At the r²SCANh level, HoIr2 (Fd-3m) shows a formation energy from the elements of -0.9 eV/atom. According to r²SCAN+rVV10, cubic CaS (100) with a cubic LaS (100) overlayer has a shortest nearest-neighbor distance across the interface of 2.86 Å and an interface dipole of -0.213 eV. At the rigid-ion Morse (force field) level, SrZnO2 (P3121) shows a lowest q = 0 optical phonon frequency ν_opt (minus sign if imaginary) of 51.01 cm⁻¹. At the r2SCAN meta-GGA level, LiNb3O8 (Cm) shows a max. EO coefficient rij of 13.2 pm/V, a largest EO figure of merit n³r of 126 pm/V and a maximum electro-optic figure of merit n³r/ε (ε along the field) of 3.31 pm/V.